{"compound": "SnGeBi4Se8", "system": "nanosheet, biaxial strain ε∥ = +1%", "method": "r2SCAN+D3(BJ)", "remark": "doubtful", "work function [eV]": 5.82}
{"compound": "Ga7AlO12", "space_group": "P-1", "system": "Cl on O's site, site 2i at 0.2 0.47 0.7", "method": "r2SCAN with HSE06 band edges", "remark": "further charges may be stable", "transition level above valence band (+1/0) [eV]": 4.34, "transition level below conduction band (+1/0) [eV]": 0.03}
{"compound": "orthorhombic YMO", "space_group": "Pnma, orthorhombic", "method": "r2SCAN+U shifted to the HSE06 gap", "calculated onset above band gap [eV]": 0.77, "onset of direct absorption at 10 per μm [eV]": 2.94, "direct absorption at 589 nm [per μm]": 0.019, "efficiency of an ideal solar cell 0.5 μm thick by direct absorption [%]": 6.7}
{"compound": "Nb2F5", "space_group": "Im-3m, cubic", "method": "DFT (r2SCAN)", "rms displacement along one axis at 0 K (Nb) [Å]": 0.033, "rms displacement along one axis at 0 K (F) [Å]": 0.062}